Computed values

[r²SCAN+rVV10] ZrSe3 (P2_1/m, monoclinic): cell volume = 192.6 Å³, number of atoms in the cell = 8
[PBE] ThRu2Si2 (I4/mmm): cell volume = 174.0 Å³, number of atoms in the cell = 10, volume per atom = 17.40 Å³
[HSE06] ordered Mg0.25Hg0.75Te (P-43m, cubic): cell volume = 279.6 Å³, number of atoms in the cell = 8
[PET-OMat-S (machine-learned potential)] ScAlN2 (C2/m): cell volume = 161.6 Å³, number of formula units Z = 4